Simulation summary

When Ga₂O₅Se (C2/m) is calculated with r2SCAN+rVV10, the ΔEf is -1.60 eV atom⁻¹.